Li2HgSiSe2Te2 in Fmm2 by PBEsol => lowest optical phonon at the zone centre (negative if imaginary) 25.02 cm⁻¹